Computed values

InScTe₂ (R3m) was studied in HSE12s (remark: doubtful: the average over energy may be far from the value at the Fermi level itself, and can even change the other way), where its density of electronic states g(E) within roughly 0.4 eV on either side of the Fermi level equals 0.176 states/eV per atom. Al₂MnSi (P6₃/mmc) was studied in r2SCAN, where its magnetic moment equals 0.00 μB/atom. Within r2SCAN, VPt2 on InGaP2(110) is found to have an interfacial energy γ of 0.67 J/m2. Zn₄Mg₂S₅Se (P3m1) was studied in PBEsol, where its lowest zone-center optical phonon frequency (negative if imaginary) equals 34.91 cm^-1, its relative permittivity ε_r (electronic contribution, averaged over directions) equals 5.575, its zero-frequency electronic refractive index (directional average) equals 2.361 and its birefringence (n_e − n_o) equals -0.039. Bi₂Ni₂Ba (I4/mmm) was studied in r2SCAN, where its Ba 5d projected DOS at the Fermi level (states/eV per Ba atom) equals 0.49, its Ni 3d projected DOS at the Fermi level (states/eV per Ni atom) equals 0.66, its Bi 6s projected DOS at the Fermi level (states/eV per Bi atom) equals 0.025 and its Bi 6p projected DOS at the Fermi level (states/eV per Bi atom) equals 0.38. LaBaTe₂ (R-3m) (+2% biaxial strain in the (0001) plane) was studied in PBEsol (remark: without LO-TO splitting), where its maximum zone-center phonon frequency (no LO-TO splitting) equals 134 cm^-1. ordered VW₀.₈Mo₀.₂ (P4/mmm) was studied in r2SCAN, where its ε_1 at 633 nm equals 1.1 and its imaginary part of the dielectric function at 633 nm equals 26. Ga₈FeDy₂ (P4/mmm) was studied in r2SCAN, where its principal EFG component V_zz at the Fe site equals 0.90 ×10²¹ V/m² and its iron electric field gradient (EFG) asymmetry parameter equals 0.00. Within r2SCAN, ordered In₀.₂₅Al₀.₇₅As (P-43m) (-1.6% uniaxial strain along [001]) is found to have an atomic volume of 24.0 Å³ per atom. Fe₅La₂C₄ (Fmmm) was studied in r2SCAN, where its resistivity–mean free path product along the worst axis equals 20.3 ×10⁻¹⁶ Ω m² and its current spin polarisation P equals 2 %. PuY₂TlO₈ (Cmmm) was studied in r2SCAN, where its nearest-neighbour Pu–O distance equals 2.00 Å, its nearest-neighbour Tl–O distance equals 2.03 Å and its nearest-neighbour Y–O distance equals 2.25 Å. Within r2SCAN, RuCeSi (P4/nmm) is found to have a μ_0M of 0.24 T and a spin polarization of the density of states at the Fermi level of 23 %. Carbon on the oxygen site in KTP-type KSnO₅P (site 4a at 0.11 0.82 0.53) was studied in r2SCAN with HSE06 band edges, where its no. of unpaired e⁻ (charge +2) equals 0.00, its no. of unpaired e⁻ (charge +1) equals 1, its no. of unpaired e⁻ (charge 0) equals 0.00, its no. of unpaired e⁻ (charge -1) equals 1 and its no. of unpaired e⁻ (charge -2) equals 0.00. Within r2SCAN+U, V₃Mn₂F₁₀ (C2/m) is found to have a K_0 of 46 GPa. Within r2SCAN with spin–orbit coupling, InSiTe (R-3m) (remark: The undoped crystal's own electrons and holes change the coefficient by 10 μV/K or more up to 10¹⁸ per cm³ at 600 K and up to 10¹⁹ at 900 K, and the second set's often at heavier doping and lower temperature too. Those values, of which some even have their sign reversed, hang on the gap, and on giving electrons and holes the same relaxation time. r2SCAN usually makes a gap too narrow. HSE06 gives these bands a gap of 0.78 eV) is found to have an undoped electrical conductivity over relaxation time at room temperature of 9.1e-05 ×10¹⁸ per Ω m s, an undoped electrical conductivity over relaxation time at 600 K of 0.036 ×10¹⁸ per Ω m s and an undoped electrical conductivity over relaxation time at 900 K of 0.36 ×10¹⁸ per Ω m s. Within HSE06, SnMgLa₂O₆ (P2₁/c) is found to have an a-axis lattice thermal conductivity at room temperature (BTE, HSE06) of 4.76 W m-1 K-1, a lattice contribution to the thermal conductivity along b at room temperature (Boltzmann transport, HSE06 hybrid functional) of 4.01 W m-1 K-1, a BTE-predicted c-direction phonon thermal conductivity κ_ph at room temperature in HSE06 of 4.58 W m-1 K-1, a phonon mean free path at 50% cumulative lattice thermal conductivity at room temperature (BTE, HSE06) of 58.9 nm, an average isotopically pure lattice thermal conductivity at room temperature (BTE, HSE06) of 4.51 W m-1 K-1 and a τ_4ph⁻¹/τ_tot⁻¹ for heat-carrying phonons at room temperature (HSE06, Boltzmann equation) of 5.6 %.